According to r²SCAN with spin–orbit coupling, free carriers (electrons) in Ca₄GeSi (R3̄m) (remark: The undoped crystal's own electrons and holes change the coefficient by 10 μV/K or more up to 10¹⁸ per cm³ at 600 K and up to 10¹⁹ at 900 K, and the second set's often at heavier doping and lower temperature too. Those values hang on the gap, and on giving electrons and holes the same relaxation time. r2SCAN usually makes a gap too narrow) has a thermoelectric power at 600 K and a carrier density of 1e+18 cm⁻³ of -563 μV K⁻¹, a thermoelectric power at 600 K and a carrier density of 1e+19 cm⁻³ of -387 μV K⁻¹, a thermoelectric power at 600 K and a carrier density of 1e+20 cm⁻³ of -201 μV K⁻¹ and a thermoelectric power at 600 K and a carrier density of 1e+21 cm⁻³ of -71 μV K⁻¹.
According to r²SCAN with spin–orbit coupling, p-type carriers in Bi₂TeI (R3̄m) (remark: The undoped crystal's own electrons and holes change the coefficient by 10 μV/K or more up to 10²⁰ per cm³ at 300 K, up to 10²⁰ at 600 K and up to 10²¹ at 900 K, and the second set's often at heavier doping and lower temperature too. Those values, of which some even have their sign reversed, hang on the overlap, and on giving electrons and holes the same relaxation time. r2SCAN can close a real gap. HSE06 gives these bands no gap) has a thermoelectric power at 600 K and a carrier density of 1e+19 cm⁻³ of -2 μV K⁻¹, a thermoelectric power at 600 K and a carrier density of 1e+20 cm⁻³ of 20 μV K⁻¹ and a thermoelectric power at 600 K and a carrier density of 1e+21 cm⁻³ of 30 μV K⁻¹.
At the r²SCAN with spin–orbit coupling level, free carriers (electrons) in CsBeF₃ (Pnma) shows a thermoelectric power at 600 K and a carrier density of 1e+18 cm⁻³ of -502 μV K⁻¹, a thermoelectric power at 600 K and a carrier density of 1e+19 cm⁻³ of -306 μV K⁻¹ and a thermoelectric power at 600 K and a carrier density of 1e+20 cm⁻³ of -132 μV K⁻¹.
At the HSE06 with spin–orbit coupling level, free carriers (electrons) in magnesium monosulfide (R3m) shows a thermoelectric power at 600 K and a carrier density of 1e+18 cm⁻³ of -415 μV K⁻¹ and a thermoelectric power at 600 K and a carrier density of 1e+20 cm⁻³ of -77 μV K⁻¹.